First-principles data

Q: What does r²SCAN+rVV10 give for CaPdBi2 in P4/nmm?
A: The density is 9.11 g/cm^3.

Task: estimate the r²SCAN+rVV10 result for amorphous silicon magnesium oxynitride (Si0.91Mg0.09O1.535N0.25) (remark: a learned potential made the glass).
Answer: density 2.331 g/cm^3, modulus of elasticity in tension 76.826 GPa, average number of nearest neighbors per cation 3.986, mean nearest-neighbour bond distance 1.675 Å and formation energy per atom (E_form) -2.639 eV atom⁻¹

Q: What does r²SCAN give for Al16Rh7Zr6 in Fm-3m?
A: The density is 6.11 g/cm^3, the bulk modulus is 155 GPa and the speed of longitudinal sound waves is 6.38 km s⁻¹.

Task: estimate the r²SCAN result for Sc4C2SbF2 in P6_3/mmc.
Answer: density 4.58 g/cm^3, formation energy ΔEcp relative to the most competing phases 14 meV/atom, cohesive energy of the solid 5.84 eV atom⁻¹ and DOS at the Fermi level 0.18 per eV per atom

Task: estimate the r²SCAN result for RuRb4O5 in C2.
Answer: density 4.26 g/cm^3, formation energy ΔEcp relative to the most competing phases 21 meV/atom and cohesive energy of the solid 3.79 eV atom⁻¹

Q: What does HSE06 give for Lu2AlCr6N9 in R-3?
A: The density is 7.69 g/cm^3 and the formation energy ΔEcp relative to the most competing phases is 110 meV/atom.

Q: What does r²SCAN give for Fe5Co2S8 in P-42m?
A: The density is 3.77 g/cm^3, the formation energy ΔEcp relative to the most competing phases is 53 meV/atom, the cohesive energy of the solid is 4.26 eV atom⁻¹ and the DOS at the Fermi level is 0.36 per eV per atom.

Q: What does PBEsol give for InVZr2 in P4/mmm?
A: The density is 7.392 g/cm^3, the avg. NN distance rNN is 2.891 Å, the lattice parameter a is 3.397 Å, the cell length c is 6.778 Å and the V-site bond length averaged over the 8 nearest neighbours is 2.839 Å.